Crystal & Symmetry & Method & Remark & Nonlinear optical coefficient d$_{31}$ [pm/V] & Nonlinear optical coefficient d$_{33}$ [pm/V] & Nonlinear optical coefficient d$_{32}$ [pm/V] \\
\hline
Sr3SnSe4 & Pmm2 & DFT (r2SCAN) & signs depend on the cell's orientation & -305 & -63.1 & -4.99 \\